First-principles data

Compound & Symmetry & Case & Method & γ$_{el}$ [mJ/(mol K²)] \\
\hline
orthorhombic CoRh$_3$Sc$_2$Sn$_2$ & #69 & uniaxial strain ∥ [100]: +1.5% & PBEsol+DMFT & 12.128 \\
Y3CoTe & P21/m & - & PBEsol+DMFT & 7.345 \\
trigonal AuCo$_3$Sn$_2$(10$\bar{1}$0) & #164 & d$_{slab}$ = 7.5 Å & PBEsol+DMFT & 114.96 \\
trigonal CrMoN$_4$V$_2$ & #164 & +2% biaxial strain in (0001), no Poisson relaxation & PBEsol+DMFT & 12.488 \\